Ba2YPaO6 [Fm-3m] by PBEsol → cell volume V 668.1 Å³, number of formula units Z 4, volume per atom 16.70 Å³
rock-salt YSb [Fm-3m, no. 225] by AM05 → conventional cell volume (8 atoms) 229.6 Å³
MgPt₇ [Fm-3m, no. 225] by r2SCAN+rVV10 → conventional cell volume 481.3 Å³, number of formula units Z 4
BP₃ [R-3m, no. 166] by r2SCAN → unit cell volume (hexagonal axes) 428.2 Å³, number of formula units Z 6
RuCo₂NiAl₂ [P3m1, no. 156] by GAM (remark: doubtful) → unit cell volume 72.88 Å³, number of formula units Z 1, volume per atom 12.15 Å³
PbAl₂S₄ [Cccm, no. 66] by PBEsol → unit cell volume (28 atoms) 630.1 Å³, volume per atom 22.50 Å³
SnS2 [P21] by PET-MAD-S 1.6 (machine-learned potential) → volume of the conventional unit cell 357.2 Å³, number of formula units Z 4
Nb₂CN [Pm, no. 6] by CHGNet 0.3.0 (machine-learned potential) → volume of the unit cell (Z = 4) 180.4 Å³, volume per atom 11.28 Å³